Simulation summary

* ScNi (space group Pm-3m): r2SCAN+rVV10 unit-cell volume (Z = 1) 30.99 Å³
* ThCuPO (space group P4/nmm): r2SCAN unit-cell volume 125.8 Å³, number of atoms in the cell 8
* Ti2NbN3 (space group Cmcm): MACE-MPA-0 (machine-learned potential) unit-cell volume (24 atoms) 240.1 Å³
* Pd6HgAl (space group P4/mmm): r2SCAN unit-cell volume 245.8 Å³, number of formula units Z 2
* Mg2Be4P3N (space group Cm): PET-OMAD-S (machine-learned potential) unit-cell volume 252.6 Å³, number of atoms in the cell 20
* Sn3CdO4 (space group R-3m): SevenNet-0 (machine-learned potential) unit-cell volume (hexagonal axes) 756.6 Å³, number of atoms in the cell 48, volume per atom 15.76 Å³
* YZrAs (space group I4/mmm): PBEsol unit-cell volume (Z = 4) 255.9 Å³, volume per atom 21.33 Å³
* Mg8Au2Cu4AlGa (space group P2/m): HISS unit-cell volume (16 atoms) 271.7 Å³, volume per atom 16.98 Å³
* Cs3RhO3 (space group Cmcm): r2SCAN+rVV10 unit-cell volume 693.3 Å³, number of atoms in the cell 28
* ordered GaAs0.875Sb0.125 (space group I-42m): MACE-MPA-0 (machine-learned potential) unit-cell volume 779.3 Å³, number of atoms in the cell 32, volume per atom 24.35 Å³
* LaCaCu2Ga2 (space group P-3m1): vdW-DF3-opt1 unit-cell volume 124.2 Å³, number of atoms in the cell 6
* NaLiCa6N2 (space group P-6m2): PBEsol unit-cell volume 280.5 Å³, number of formula units Z 1
* Sn (space group Pm-3m): r2SCAN unit-cell volume 28.57 Å³, number of atoms in the cell 1, volume per atom 28.57 Å³
* KRhF6 (space group R-3): SevenNet-l3i5 (machine-learned potential) unit-cell volume (hexagonal axes, Z = 3) 371.4 Å³
* PbFCl-type LaOI (space group P4/nmm): PBE unit-cell volume 176.5 Å³, number of formula units Z 2, volume per atom 29.41 Å³
* cubic Sb2O3: r2SCAN+D3 unit-cell volume 1374 Å³, number of formula units Z 16